{"formula": "HfZrO4", "sg": "Cmmm", "case": "at 300 K", "xc": "r2SCAN meta-GGA", "median free path (heat carriers) [nm]": 36, "median speed (heat carriers) [km/s]": 3.5, "median lifetime (heat carriers) [ps]": 9.6}